Calculated properties

r²SCAN+rVV10 predicts that Cmcm ZrSi2(001) on P-62m Pd2Ge(11-21) has a work of separation of 2.72 J/m², a shortest distance across of 2.35 Å and a contact potential of -0.530 eV. r2SCAN meta-GGA predicts that Zr6GaP2 (P-62m) has a formation energy of -0.94 eV per atom. HSE06 hybrid DFT predicts that Fr2Te (Pnma) has a calculated least direct gap of 2.17 eV. r2SCAN meta-GGA predicts that Pt2Si on a Si (001) substrate has an interface energy of 0.64 J/m². HSE06 hybrid DFT predicts that GdRuO4 (P-1) has a calculated band gap of 1.86 eV. Experiment gives unstrained Co2MnGa (L21, Fm-3m) an ordered moment of 3 μB (for Mn). rMGGAC predicts that Heusler Co2MnGa (Fm-3m) (+3.6% equibiaxial strain in (001)) has a density of states within about 0.2 eV of the Fermi level of 0.907 states/eV per atom, a mean Fermi velocity of 2.477 10⁵ m/s, a spin polarisation near the Fermi level of -31.87 % and a largest spin moment on one atom of 3.260 μB. r2SCAN meta-GGA predicts that La3CuSiS7 (P63) (T = 600 K) has a frequency below which heat is carried (50%) of 40 cm-1 and a frequency below which heat is carried (90%) of 99 cm-1. r2SCAN meta-GGA predicts that a neutral mercury vacancy defect (Vac_Hg) in wurtzite-stannite Cu2HgSiSe4 (Hg-rich) has a formation energy of 0.48 eV. r2SCAN meta-GGA predicts that K3La3ZrO8 (R-3m) has a formation energy of -3.04 eV per atom. r²SCAN+rVV10 predicts that BaO (Pm-3n) has a volume of 32.2 Å³ per atom. HSE06 hybrid DFT gives Mg3HgS4(1 0 0) (P-43m) (top layer Mg (out of MgHg), then 2 S, from the bulk band edges) a surface electron affinity of 3.04 eV. HSE06 hybrid DFT predicts that K2NaCaBr5 (Cmc21) has a calculated band gap of 5.44 eV. r2SCAN meta-GGA gives Sc2OS (P-3m1) a shear modulus of 61 GPa and a Young's modulus of 153 GPa. r²SCAN+U shifted to the HSE06 gap predicts that CsNa2MnO4 (I-42m) has a refractive index at long wavelengths of 1.79, an electronic permittivity of 3.21, a refractive index at 589 nm of 1.84, a birefringence at long wavelengths of 0.001, a birefringence at 589 nm of 0.000 and a Abbe number of 22. r2SCAN meta-GGA predicts that La3Ag2Zn2 (Immm) (remark: metallic, and in good metals electrons carry most of the heat) has a bulk over shear modulus of 2.71, a longitudinal sound speed of 3.15 km/s, a transverse sound speed of 1.57 km/s, a mean sound speed of 1.76 km/s, a Debye temperature of 177 K and a minimum lattice thermal conductivity of 0.40 W/(m K). r²SCAN with HSE06 band edges predicts that a native yttrium interstitial (Y_i) in T-YTaO4 (I41/a) (in the growth regime where the defect forms most readily) (remark: further charges may be stable) has a formation energy with Fermi level in mid gap of 3.32 eV. r2SCAN meta-GGA gives Sr3CaAg8 (C2) a calculated band gap of 0.00 eV. HSE06 hybrid DFT gives Co3Pa(BO3)4 (C2) a calculated band gap of 2.01 eV. r2SCAN meta-GGA predicts that Zr2MnRu (P4/mmm) has a states at the Fermi level of 0.76 per eV per atom. DFT (PBEsol) predicts that In2Sn (C2/m) has a lowest optical phonon at the zone centre (negative if imaginary) of 45.26 cm⁻¹. r2SCAN meta-GGA predicts that SrCrNpO6 (P-31c) has a calculated least direct gap of 0.82 eV and a calculated band gap with spin-orbit coupling of 0.55 eV. r2SCAN meta-GGA gives SrAu2Ga (R-3m) (remark: without LO-TO splitting) a highest zone-center phonon of 164 cm⁻¹. r2SCAN meta-GGA predicts that the Mössbauer hyperfine parameters of 99Ru in Hf5NiRu4 (P4/mmm) has a mean isomer shift against Ru metal of -0.08 mm/s. r²SCAN+U+rVV10 gives Mn2P4O13 (C2/c) a mean Bader charge (Mn) of 1.97 e, a mean Bader charge (P) of 3.90 e and a mean Bader charge (O) of -1.50 e. r2SCAN meta-GGA predicts that V4Ru3Ir (Pmmm) has a permittivity at 633 nm (ε1) of 5.9 and a permittivity at 633 nm (ε2) of 32. r2SCAN meta-GGA gives a neutral Sc-on-Ga antisite in ScRu2Ga2 (P4/mbm) (30-atom cell) a density of states within about 0.4 eV of the Fermi level of 0.409 states/eV per atom. r2SCAN meta-GGA gives Na17Ba14CaN6 (P-1) a bulk modulus of 9 GPa. DFT (PBEsol) gives Pt5Ga3 (Pbam) (uniaxial [001] strain of -1%) a density of states within about 0.4 eV of the Fermi level of 0.295 states/eV per atom, an energy relative to the unstrained cell of 0.583 meV/atom and a uniaxial stress, positive in tension of -1.305 GPa. r2SCAN meta-GGA gives AgBi3O4Cl2 (Amm2) a formation energy of -1.21 eV per atom. DFT (PBEsol) predicts that CrRuFeGa (F-43m) has a formation energy of -0.10 eV per atom. HSE06 hybrid DFT predicts that La3AsS3 (P21/m) has an electron effective mass of 0.31 electron masses. DFT (PBEsol) predicts that SrMg2P2O8 (P-3) has a lowest optical phonon at the zone centre (negative if imaginary) of 75.17 cm⁻¹, a mean electronic relative permittivity of 2.467, a mean lattice thermal conductivity at 300 K of 1.664 W/(m K), a lattice thermal conductivity across the c axis at 300 K of 1.688 W/(m K), a lattice thermal conductivity along the c axis at 300 K of 1.615 W/(m K) and a mean lattice thermal conductivity at 300 K with a single isotope of each element of 1.666 W/(m K).